Simulation summary

## Fe2Rh5Pt5 (C2/m)
r2SCAN results
energy of formation: -0.2 eV/atom

## rocksalt titanium carbide, ε_[001] = -0.75%, uniaxial
GFN1-xTB (tight binding) results
lowest optical phonon at the zone centre (negative if imaginary): 372.6 cm⁻¹

## BaAu6In4 (P-6)
r2SCAN results
volume: 22 Å³/atom

## ordered WSi0.25Ge1.75 (Imm2)
HSE06 results
energy of formation: 0.0 eV/atom

## C16H24Br2N4O2S2 (P-1)
r²SCAN+rVV10 results
energy of formation: -0.2 eV/atom

## La2YTaO7 (Cmcm)
r2SCAN results
electron density of states mass: 5.5 m_e
effective density of conduction states at 300 K: 3.2e+20 per cm³
distance to the next conduction band: 0.06 eV
hole mass: 2.6 m_e
hole density of states mass: 3.9 m_e
effective density of valence states at 300 K: 1.9e+20 per cm³

## In1.75Ga5.25Te10 (R32), random substitutional alloy
HSE06 results
calculated band gap: 1.6 eV

## K2Hg2IrO6 (C2/m)
HSE06 results
calculated least direct gap: 2.11 eV

## Bi2MnTiO6 (R3), temperature: 300 K
r²SCAN+U results
frequency below which heat is carried in 100 nm grains (50%): 49 cm-1
frequency below which heat is carried in 100 nm grains (90%): 211 cm-1

## Sc2TiSnO6 (P-1)
r²SCAN+rVV10 results
density: 4.75 g/cm³
energy above competing phases: 23 meV/atom
cohesive energy: 6.63 eV/atom

## CsKPdS2 (Imm2)
r²SCAN+rVV10 shifted to the HSE06 gap results
refractive index at long wavelengths: 2.29
electronic permittivity: 5.25
refractive index at 589 nm: 2.47
birefringence at long wavelengths: 0.585
birefringence at 589 nm: 0.804
onset of direct absorption at 1 per μm: 2.88 eV

## ScHf3C2S2 (P3m1)
BEEF-vdW results
volume: 15 Å³/atom

## Sr4SbP2 (I-42d)
r²SCAN+rVV10 results
mean Bader basin volume (Sr): 20.4 Å³
mean Bader basin volume (Sb): 49.1 Å³
mean Bader basin volume (P): 40.9 Å³

## La6IrSn2 (P-62m)
r2SCAN results
states at the Fermi level per eV per atom of its element (La 5d): 1.08
states at the Fermi level per eV per atom of its element (La 4f): 0.11
states at the Fermi level per eV per atom of its element (Ir 5d): 0.33
states at the Fermi level per eV per atom of its element (Sn 5s): 0.029
states at the Fermi level per eV per atom of its element (Sn 5p): 0.29

## InHBr (C2/m)
PET-OMat-S (machine-learned potential) results
energy of formation: -0.5 eV/atom

## Zr3N (R-3c)
r2SCAN results
permittivity at 633 nm (ε1): 1.1
permittivity at 633 nm (ε2): 22